1. triclinic Ta₂Li₈O₉ (P1̄): r²SCAN with HSE06 band edges (remark: only lower bounds) n-type pinning energy below the conduction band minimum 0.21 eV
2. Al7BN8 (Cm): r²SCAN with HSE06 band edges n-type pinning energy below the conduction band minimum 0.97 eV
3. trigonal MgRbAsI₆ (P312): r²SCAN+rVV10 with HSE06 band edges n-type pinning energy below the conduction band minimum 1.85 eV